## HgBe3S3Se (No. 160), uniaxial strain ∥ [11-20]: +2%, transverse dimensions constant
GGA-PBEsol results
remark: doubtful
mean electronic relative permittivity: 6.560
long-wavelength refractive index (mean over directions): 2.561

## CuNiZn2 (P4/mmm)
r²SCAN results
lowest optical phonon at the zone centre (negative if imaginary): 136.1 cm⁻¹

## Fe5Ni3 (No. 123)
r²SCAN results
largest atomic moment: 2.95 μB
magnetisation: 2.06 T
size of the spin polarisation at Fermi level: 58 %
lead of parallel spins over the best other order: 29 meV per magnetic atom
measured: Fe0.625Ni0.375 (alloy): saturation moment per atom = 1.914 μB (2 K, mean moment, mainly fcc)

## ZrCoNiIn (No. 216)
r²SCAN results
unscreened plasma energy of free electrons: 3.26 eV
lowest plasmon: 14.16 eV
plasmonic quality −ε1/ε2 at 633 nm: 0.10
sunlight absorbed by an opaque piece: 51 %
daylight through a 10 nm film: 31 %
mean interband ε2 from 800 to 2500 nm: 15

## SnSbAs2 (No. 160)
DFT-LDA results
remark: without LO-TO splitting
top optical phonon: 200 cm⁻¹

## C4H10N3O5P (P-1)
r²SCAN+rVV10 results
energy above hull: 118 meV/atom
cohesive energy: 4.52 eV/atom
density: 1.67 g/cm³

## Ba2YTaO6 (I4/m), Y on Ba's site
r²SCAN with HSE06 band edges results
remark: further charges may be stable
unpaired electrons (charge +1): 0.00
unpaired electrons (charge 0): 1

## HfCuZn (Immm)
HSE results
calculated band gap: 0.00 eV

## Y5TaN6 (C2/m)
r²SCAN results
states at Fermi level with spin-orbit coupling: 0.19 per eV per atom
cohesive energy with spin-orbit coupling: 6.55 eV/atom

## ordered CdSe0.8Te0.2 (No. 139), same cell size and shape as Sn5Se4Te
r²SCAN results
mean distance to the nearest neighbour: 2.865 Å
mean distance from the Cd site to its 6 nearest neighbours: 3.047 Å

## Rb4PaU3Te8 (R-3m)
r²SCAN+rVV10 results
net moment: 0.69 μB per atom

## stannite-type Cu2MgSnSe4, conduction-band electrons
r²SCAN with spin–orbit coupling results
remark: The undoped crystal's own electrons and holes change the coefficient by 10 μV/K or more up to 10¹⁸ per cm³ at 600 K and up to 10¹⁹ at 900 K, and the second set's often at heavier doping and lower temperature too. Those values hang on the gap, and on giving electrons and holes the same relaxation time. r2SCAN usually makes a gap too narrow. HSE06 gives these bands a gap of 0.91 eV
highest power factor over relaxation time (with a coefficient of at least 100 microvolt per K, 300 K): 0.88 ×10¹⁰ W/(m K² s)
highest power factor over relaxation time (with a coefficient of at least 100 microvolt per K, 600 K): 2.9 ×10¹⁰ W/(m K² s)

## Ag2GeO3 (No. 19), Al_{Ge} center
r²SCAN with HSE06 band edges results
remark: further charges may be stable
zero phonon line (electron capture at charge 0): 0.74 eV
relaxation energy (electron capture at charge 0): 0.49 eV
mean phonon energy (electron capture at charge 0): 48 meV
lower bound on the Huang Rhys factor (electron capture at charge 0): 10.2
classical barrier to nonradiative capture (electron capture at charge 0): 0.03 eV

## LiScTeS4 (Imma)
HSE results
calculated band gap: 1.25 eV

## La3NAs2 (No. 71)
r²SCAN results
lowest optical phonon at the zone centre (negative if imaginary): -170.9 cm⁻¹

## BaPt3O6 (No. 65)
DFT-LDA results
density of states within about 0.2 eV of the Fermi level: 0.292 states/eV per atom